{"formula": "C3H12NNaO8P2", "sg": "P-1", "case": "n-type carriers", "xc": "r2SCAN + SOC", "thermopower at 900 K for a doping level of 1e+18 cm⁻³ [uV/K]": -658, "thermopower at 900 K for a doping level of 1e+19 cm⁻³ [uV/K]": -460, "thermopower at 900 K for a doping level of 1e+20 cm⁻³ [uV/K]": -262, "thermopower at 900 K for a doping level of 1e+21 cm⁻³ [uV/K]": -72}
{"formula": "ZnInAsTe", "sg": "R3m", "case": "n-type carriers", "xc": "HSE06 + SOC", "thermopower at 900 K for a doping level of 1e+18 cm⁻³ [uV/K]": -306, "thermopower at 900 K for a doping level of 1e+19 cm⁻³ [uV/K]": -140}
{"formula": "zinc-blende beryllium monoxide", "case": "holes", "xc": "r2SCAN + SOC", "thermopower at 900 K for a doping level of 1e+18 cm⁻³ [uV/K]": 839, "thermopower at 900 K for a doping level of 1e+19 cm⁻³ [uV/K]": 640, "thermopower at 900 K for a doping level of 1e+20 cm⁻³ [uV/K]": 443, "thermopower at 900 K for a doping level of 1e+21 cm⁻³ [uV/K]": 249}
{"formula": "InSb2Se", "sg": "C2/m", "case": "electrons", "xc": "HSE06 + SOC", "thermopower at 900 K for a doping level of 1e+18 cm⁻³ [uV/K]": 25, "thermopower at 900 K for a doping level of 1e+19 cm⁻³ [uV/K]": -24, "thermopower at 900 K for a doping level of 1e+20 cm⁻³ [uV/K]": -191, "thermopower at 900 K for a doping level of 1e+21 cm⁻³ [uV/K]": -95}
{"formula": "rock-salt cadmium monosulfide", "case": "holes", "xc": "HSE06 + SOC", "thermopower at 900 K for a doping level of 1e+18 cm⁻³ [uV/K]": 780, "thermopower at 900 K for a doping level of 1e+19 cm⁻³ [uV/K]": 634, "thermopower at 900 K for a doping level of 1e+20 cm⁻³ [uV/K]": 436, "thermopower at 900 K for a doping level of 1e+21 cm⁻³ [uV/K]": 238}
{"formula": "HgZnTe2", "sg": "I-42d", "case": "holes", "xc": "r2SCAN + SOC", "remark": "The undoped crystal's own electrons and holes change the coefficient by 10 μV/K or more up to 10¹⁸ per cm³ at 600 K and up to 10¹⁹ at 900 K, and the second set's often at heavier doping and lower temperature too. Those values, of which some even have their sign reversed, hang on the gap, and on giving electrons and holes the same relaxation time. r2SCAN usually makes a gap too narrow. HSE06 gives these bands a gap of 0.79 eV", "thermopower at 900 K for a doping level of 1e+18 cm⁻³ [uV/K]": -71, "thermopower at 900 K for a doping level of 1e+19 cm⁻³ [uV/K]": 338, "thermopower at 900 K for a doping level of 1e+20 cm⁻³ [uV/K]": 211, "thermopower at 900 K for a doping level of 1e+21 cm⁻³ [uV/K]": 83}
{"formula": "TiSe3 (titanium triselenide)", "sg": "P21/m", "case": "holes", "xc": "HSE06 + SOC", "thermopower at 900 K for a doping level of 1e+18 cm⁻³ [uV/K]": -163, "thermopower at 900 K for a doping level of 1e+20 cm⁻³ [uV/K]": 231, "thermopower at 900 K for a doping level of 1e+21 cm⁻³ [uV/K]": 101}
{"formula": "chalcopyrite silver indium ditelluride", "case": "holes", "xc": "r2SCAN + SOC", "remark": "The undoped crystal's own electrons and holes change the coefficient by 10 μV/K or more up to 10¹⁸ per cm³ at 600 K and up to 10¹⁹ at 900 K, and the second set's often at heavier doping and lower temperature too. Those values, of which some even have their sign reversed, hang on the gap, and on giving electrons and holes the same relaxation time. r2SCAN usually makes a gap too narrow. HSE06 gives these bands a gap of 0.79 eV", "thermopower at 900 K for a doping level of 1e+18 cm⁻³ [uV/K]": -62, "thermopower at 900 K for a doping level of 1e+19 cm⁻³ [uV/K]": 359, "thermopower at 900 K for a doping level of 1e+20 cm⁻³ [uV/K]": 226, "thermopower at 900 K for a doping level of 1e+21 cm⁻³ [uV/K]": 90}